Calculated properties

MgS2O7 [P-1, No. 2] | r²SCAN | aa component of the lattice thermal conductivity tensor at 300 K (BTE with r2SCAN force constants): 2.27 W/(m·K) | phonon thermal conductivity along b at 300 K from r²SCAN Boltzmann transport calculations: 1.76 W/(m·K) | phonon thermal conductivity along the c axis at 300 K from r2SCAN Boltzmann transport calculations: 1.53 W/(m·K) | r2SCAN BTE mean free path Λ50 at 50% thermal conductivity accumulation at 300 K: 9.2 nm | isotropic average of the lattice thermal conductivity tensor at 300 K without isotopic disorder (phonon Boltzmann equation, r2SCAN meta-GGA): 1.81 W/(m·K) | 4-phonon to total scattering rate ratio for heat-carrying modes (phonon BTE, r2SCAN, 300 K): 37.4 %
BeGeAs2 [I-42d, No. 122] | r²SCAN | aa component of the lattice thermal conductivity tensor at 300 K (BTE with r2SCAN force constants): 46.57 W/(m·K) | phonon thermal conductivity along b at 300 K from r²SCAN Boltzmann transport calculations: 46.57 W/(m·K) | phonon thermal conductivity along the c axis at 300 K from r2SCAN Boltzmann transport calculations: 45.17 W/(m·K) | r2SCAN BTE mean free path Λ50 at 50% thermal conductivity accumulation at 300 K: 336.5 nm | isotropic average of the lattice thermal conductivity tensor at 300 K without isotopic disorder (phonon Boltzmann equation, r2SCAN meta-GGA): 48.84 W/(m·K) | 4-phonon to total scattering rate ratio for heat-carrying modes (phonon BTE, r2SCAN, 300 K): 5.9 %